Computed values

Q: What does r2SCAN+rVV10 give for amorphous Ge20Si30Te19Se31 (at.%) (remark: a learned potential made the glass)?
A: The vibrational entropy at 300 K is 4.33 k_B per atom and the zero-point energy is 35.5 meV/atom.

Q: What does DFT (r2SCAN) give for CrSe5Zn4 (Cm)?
A: The energy above hull is 74 meV/atom, the cohesive energy is 2.95 eV/atom, the states at Fermi level is 0.27 per eV per atom, the unenhanced Sommerfeld coefficient is 6.4 mJ/(mol K²) and the density is 5.10 g/cm³.

In experiments on AlCV2 (MAX phase, P63/mmc), the Sommerfeld coefficient is 9.08 mJ/(mol K²) (low-temperature heat capacity).
Q: What does PBEsol+DMFT give for AlCV2 (R-3m)?
A: The electronic heat capacity coefficient γ is 10.204 mJ/(mol K²).

Task: estimate the r2SCAN+rVV10 result for I12La6NaOs (R-3).
Answer: isochoric heat capacity (50 K) 310 J/(mol K), isochoric heat capacity (100 K) 432 J/(mol K), isochoric heat capacity (200 K) 480 J/(mol K), isochoric heat capacity (298 K) 490 J/(mol K), isochoric heat capacity (600 K) 496 J/(mol K) and isochoric heat capacity (1000 K) 498 J/(mol K)

Task: estimate the r2SCAN+rVV10 result for Am2Br5 (P21/m).
Answer: energy above hull 0.0 meV/atom, cohesive energy 3.80 eV/atom, states at Fermi level 1.10 per eV per atom, unenhanced Sommerfeld coefficient 18.20 mJ/(mol K²), density 6.68 g/cm³ and formation energy with spin-orbit coupling -1.987 eV/atom

In the lab, WSe2 (P63/mmc) shows a standard entropy of 89.9 J/(mol K) (powder, 298.15 K, heat capacity extrapolated from 60 K to 0 K, uncertain, heat capacity integration).
Task: estimate the r2SCAN+rVV10 result for WSe2 (P-6m2).
Answer: vibrational entropy (50 K) 8.1 J/(mol K), vibrational entropy (100 K) 27.9 J/(mol K), vibrational entropy (200 K) 65.1 J/(mol K), vibrational entropy (298 K) 91.8 J/(mol K), vibrational entropy (600 K) 141.9 J/(mol K) and vibrational entropy (1000 K) 179.7 J/(mol K)

Q: What does PBEsol+DMFT give for NbIrSi (Pnma)?
A: The electronic heat capacity coefficient γ is 1.698 mJ/(mol K²).

Q: What does DFT (r2SCAN) give for AlHf4Zn3 (Pmm2)?
A: The energy above hull is 29 meV/atom, the cohesive energy is 4.46 eV/atom, the states at Fermi level is 0.65 per eV per atom, the unenhanced Sommerfeld coefficient is 12.24 mJ/(mol K²), the density is 10.62 g/cm³ and the formation energy with spin-orbit coupling is -0.282 eV/atom.